intermetallic Pt₂AgGa₂ (P4/mbm, no. 127) / r²SCAN+SOC / volume of the conventional unit cell (10 atoms) 157.2 Å³ / volume per atom 15.72 Å³
MnFe2CoNi12 (R-3m) / DFT-r2SCAN / volume of the conventional unit cell (hexagonal axes) 522.4 Å³ / number of formula units Z 3
Cs₂MgI₂Cl₂ (I4/mmm, no. 139) / r²SCAN+rVV10 / volume of the conventional unit cell 505.0 Å³ / number of formula units Z 2
MgAgAl (Imma) / DFT-r2SCAN / volume of the conventional unit cell (Z = 4) 216.6 Å³